Calculated properties

At the r2SCAN level, orthorhombic HfTi₃N (space group Pmn2₁) shows a cell volume (10 atoms) of 155.5 Å³.
According to PET-MAD-S 1.6+D3(BJ) (machine-learned potential), AgGa3As2Se2 (space group P-4m2) has a cell volume of 188.0 Å³, a number of formula units Z of 1 and a volume per atom of 23.50 Å³.
According to optB88-vdW, TeI3 (space group Cm) has a cell volume of 710.0 Å³ and a number of formula units Z of 4.
At the r2SCAN level, trigonal Ag₂InGaSe₄ (space group P-3m1) shows a cell volume of 206.4 Å³ and a number of formula units Z of 1.
According to PBEsol, orthorhombic LaPt₂GeSi (space group Pmm2) has a cell volume of 184.5 Å³ and a number of formula units Z of 2.
According to PBE, cubic PbTiO₃ (space group Pm-3m) has a cell volume of 62.14 Å³ and a number of formula units Z of 1.
According to r2SCAN, tetragonal NiRuAl₂ (space group P4/mmm) has a cell volume (4 atoms) of 50.00 Å³ and a volume per atom of 12.50 Å³.
At the r2SCAN level, tetragonal MnPtBeGa (space group I-4m2) shows a cell volume (8 atoms) of 103.9 Å³ and a volume per atom of 12.99 Å³.
At the r2SCAN level, Lu2ZrS4 (space group P2/m) shows a cell volume (Z = 1) of 147.8 Å³.
At the HSE06 level, monoclinic Hg₂Ag₃ (space group C2/m) shows a cell volume of 193.4 Å³ and a number of formula units Z of 2.
At the r2SCAN level, tetragonal CaY₂Ru (space group P4/mmm) shows a cell volume of 114.2 Å³ and a number of formula units Z of 1.
At the HSE06 level, tetragonal CsNa₂BN₂ (space group I4/mmm) shows a cell volume (12 atoms) of 200.9 Å³.
According to MACE-MPA-0 (machine-learned potential), cubic Li₂AgIn (space group F-43m) has a cell volume (16 atoms) of 289.7 Å³.
At the PBEsol level, cubic Po₂SO₃ (space group Pn-3m) shows a cell volume (12 atoms) of 195.7 Å³.
According to r2SCAN+rVV10, monoclinic K₃TiSe₃ (space group C2/m) has a cell volume of 878.9 Å³ and a number of formula units Z of 4.
According to AM05, orthorhombic NiSO₄ (space group Cmcm) has a cell volume (24 atoms) of 255.4 Å³ and a volume per atom of 10.64 Å³.
According to rev-vdW-DF2, cubic Pb₂CdSeO₆ (space group Fm-3m) has a cell volume (Z = 4) of 525.5 Å³ and a volume per atom of 13.14 Å³.
According to r2SCAN, trigonal Hf₅AuB₈Bi (space group P3m1) has a cell volume of 187.1 Å³ and a number of formula units Z of 1.
According to r2SCAN, cubic NiO₂ (space group Pa-3) has a cell volume of 107.2 Å³, a number of atoms in the cell of 12 and a volume per atom of 8.930 Å³.
At the r2SCAN+rVV10 level, 1T-CoSe₂ shows a cell volume (3 atoms) of 53.22 Å³.
At the r2SCAN level, Ca5Mg2Ga2 (space group Cmce) shows a cell volume of 1118 Å³ and a number of formula units Z of 4.
At the PBE level, cubic Ni₂AuSn (space group Fm-3m) shows a cell volume of 238.7 Å³ and a number of atoms in the cell of 16.
According to PBEsol, B3 BeS has a cell volume of 113.2 Å³, a number of formula units Z of 4 and a volume per atom of 14.15 Å³.
At the PBEsol level, orthorhombic Nb (space group Fddd) shows a cell volume (8 atoms) of 142.4 Å³.
According to r2SCAN, Ba2ScSbO6 (space group Fm-3m) has a cell volume (Z = 4) of 555.6 Å³.
According to PBEsol, CsLu2CAs (space group P4mm) has a cell volume (5 atoms) of 158.3 Å³ and a volume per atom of 31.66 Å³.
According to LDA, Zn6MnO8 (space group Fm-3m) has a cell volume of 586.2 Å³ and a number of atoms in the cell of 60.
At the r2SCAN level, nitratine (NaNO₃) (space group R-3c) shows a cell volume (hexagonal axes) of 361.1 Å³ and a number of atoms in the cell of 30.
According to r2SCAN, tetragonal Na₅GaO₄ (space group P4₂mc) has a cell volume (Z = 2) of 282.4 Å³.
According to PET-OMat-S (machine-learned potential), rock-salt BaTe (space group Fm-3m) has a cell volume (Z = 4) of 356.5 Å³.
At the r2SCAN level, monoclinic Hf₂CN (space group P2/m) shows a cell volume (12 atoms) of 143.6 Å³.
According to PBEsol, rhombohedral SrMo₂N₂ (space group R-3m) has a cell volume (hexagonal axes) of 195.8 Å³ and a number of formula units Z of 3.